Compound & Symmetry & Theory & Result \\
\hline
rhombohedral FeCo6 & R-3m & MACE-MPA-0 (machine-learned potential) & unit-cell volume (hexagonal axes, 21 atoms) 233.2 Å³ \\
orthorhombic Y2ScRhGa3Si2 & Amm2 & r²SCAN & volume of the conventional unit cell (Z = 2) 329.4 Å³ \\
cubic Ga7AlSb8 & F-43m & r²SCAN & volume of the unit cell 1851 Å³; number of formula units Z 4 \\
LiHf4N5 & I4/m & r²SCAN+rVV10 & unit cell volume 223.2 Å³; number of atoms in the cell 20 \\
monoclinic Sr3Y8PdF32 & Cm & r²SCAN & conventional cell volume (88 atoms) 1204 Å³ \\
monoclinic Cs2ThF6 & C2/m & HSE & cell volume 394.7 Å³; number of atoms in the cell 18; volume per atom 21.93 Å³ \\
monoclinic rubidium tetrachlorochromate(II) (Rb2CrCl4) & P21/c & r²SCAN+rVV10 & volume of the unit cell 414.7 Å³; number of atoms in the cell 14 \\
tetragonal MgTlSb & P4/nmm & PET-OMAD-S (machine-learned potential) & conventional cell volume 170.3 Å³; number of formula units Z 2 \\
monoclinic AgAl2S3I & Cm & HSE & unit cell volume (Z = 2) 348.1 Å³ \\
tetragonal LuNbS4 & I-4m2 & MACE-MPA-0 (machine-learned potential) & volume of the conventional unit cell (12 atoms) 296.0 Å³ \\
BiMg2VO6 & Pnma & r²SCANh & cell volume V 524.0 Å³; number of atoms in the cell 40 \\
orthorhombic La2Pr2O4Se3 & Amm2 & r²SCAN & volume of the unit cell 459.6 Å³; number of formula units Z 2; volume per atom 20.89 Å³ \\
hexagonal Ba3CrN3 & P63/m & r²SCAN & unit cell volume (Z = 2) 328.7 Å³; volume per atom 23.48 Å³ \\
monoclinic RbKCu2Te2 & Cm & r²SCAN & volume of the conventional unit cell 377.0 Å³; number of formula units Z 2 \\
NiAs-type NiTe & P63/mmc & PET-OMat-S (machine-learned potential) & volume of the unit cell 73.66 Å³; number of formula units Z 2 \\
orthorhombic SnGeS2Se2 & P222 & LDA & unit-cell volume 312.6 Å³; number of formula units Z 2 \\
Sn2ClF5 & I4mm & SCAN0 & volume of the conventional unit cell (Z = 2) 351.1 Å³; volume per atom 21.95 Å³ \\
trigonal GdBiI6 & P-31c & r²SCAN+rVV10 & unit-cell volume 688.3 Å³; number of formula units Z 2 \\
NaBeF3 & C2221 & r²SCAN+rVV10 & unit cell volume (Z = 4) 210.0 Å³; volume per atom 10.50 Å³ \\
IrPtSi4 & P4/mmm & PET-OMat-S (machine-learned potential) & volume of the unit cell 95.28 Å³; number of atoms in the cell 6 \\
GaAl3As2PSb & Cm & r²SCAN+D3(BJ) & cell volume 374.8 Å³; number of formula units Z 2 \\
orthorhombic SnCl3Br & Pmn21 & MACE-MPA-0+D3(BJ) (machine-learned potential) & volume of the unit cell 350.7 Å³; number of atoms in the cell 10 \\
trigonal Cu4Cl3Br & P3m1 & PET-MAD-S 1.6 (machine-learned potential) & conventional cell volume (8 atoms) 159.7 Å³ \\
Ba2ZnWO6 & Fm-3m & MS2 & unit cell volume 532.0 Å³; number of formula units Z 4 \\